| Compound | Space group | Theory | Remark | Result |
|---|---|---|---|---|
| V8Ga | C2/m | DFT-r2SCAN | - | volume of the unit cell 245.2 Å³; number of formula units Z 2; volume per atom 13.62 Å³ |
| HfO$_{4}$Si | No. 141 | WC | - | conventional cell volume 257.4 Å³; number of atoms in the cell 24 |
| Hg$_{3}$Mg$_{3}$Se$_{5}$Te | No. 156 | PET-OMat-S (machine-learned potential) | - | unit cell volume 357.7 Å³; number of formula units Z 1 |
| Cu$_{2}$ZnZr | No. 225 | HSE12 | - | unit-cell volume (Z = 4) 238.6 Å³; volume per atom 14.91 Å³ |
| GaSbTe | R-3m | HSE06+D3 | - | unit cell volume (hexagonal axes, 18 atoms) 519.8 Å³ |
| 2H-CuGaO$_{2}$ | - | PET-MAD-S 1.6 (machine-learned potential) | - | unit cell volume (8 atoms) 87.23 Å³ |
| C10H4Bi2S2 | P21/c | rVV10 | - | cell volume V 518.5 Å³; number of atoms in the cell 36 |
| Ca2C3 | C2/m | r2SCAN+rVV10 | - | unit cell volume (Z = 2) 144.3 Å³ |
| CaCu$_{2}$O$_{2}$ | No. 141 | PET-OMat-S+D3(BJ) (machine-learned potential) | - | unit cell volume 255.6 Å³; number of atoms in the cell 20 |
| Rb6ICl5 | C2/m | r2SCAN+rVV10 | - | cell volume V (24 atoms) 894.2 Å³ |
| Be$_{2}$Mg$_{2}$S$_{3}$Te | No. 47 | DFT-r2SCAN | - | cell volume 137.8 Å³; number of formula units Z 1 |
| NbP$_{2}$Ta | No. 7 | PET-OMAD-S (machine-learned potential) | - | unit cell volume 124.1 Å³; number of formula units Z 2 |
| AlNa$_{2}$NiO$_{4}$ | No. 10 | DFT-PBEsol | not the ground state | unit-cell volume (8 atoms) 76.73 Å³ |
| β-NbRu | - | PBE+SOC | - | unit-cell volume 32.16 Å³; number of formula units Z 1 |
| CSi$_{6}$Sn | No. 25 | DFT-PBEsol | - | volume of the conventional unit cell (8 atoms) 146.0 Å³ |
| AgMgTi$_{4}$Zr$_{6}$ | No. 139 | DFT-r2SCAN | - | cell volume V (Z = 2) 493.4 Å³ |